First-principles data

According to r2SCAN, Ba2Cu2Cd2S5 (space group C2/m, No. 12) has a cell volume V of 509.3 Å³ and a number of atoms in the cell of 22.

At the r2SCAN level, Y2ScAs2 (space group P4/mbm, No. 127) shows a cell volume V (Z = 2) of 227.6 Å³ and a volume per atom of 22.76 Å³.

At the r2SCAN level, NiRuO3(OH) (space group Cc, No. 9) shows a cell volume V of 250.9 Å³ and a number of atoms in the cell of 28.

According to r2SCAN, ZnO (space group P42/mnm) has a cell volume V of 98.72 Å³ and a number of formula units Z of 4.

At the LDA level, Na2In2GeS6 (space group Cc, No. 9) shows a cell volume V (Z = 4) of 1049 Å³.

According to HSE06, Ca6RhCu5As6 (space group P-62m) has a cell volume V of 366.7 Å³ and a number of formula units Z of 1.

According to r²SCAN+rVV10, Li4ZnSi3 (space group P3m1) has a cell volume V (8 atoms) of 122.0 Å³.

According to PET-OMAD-S (machine-learned potential), MnP-type IrSi (space group Pnma, No. 62) has a cell volume V (Z = 4) of 111.8 Å³.